DFT-LDA gives MgTi2O4 in Fd-3m a net magnetic moment of 0.00 μB/formula unit.
r2SCAN meta-GGA gives Co3Mo2Si Laves phase (remark: the magnetic order is undecided) a magnetic moment of 0.68 μB/formula unit.
r2SCAN meta-GGA gives barium strontium tungsten oxide (BaSrWO5) in P2_1/m a net moment per formula unit of 0.00 μB.
HSE12s predicts that Fe2Pt3Pd7 in C2/m (remark: another spin order may be lower) has a total spin moment of 11.29 μB per formula unit.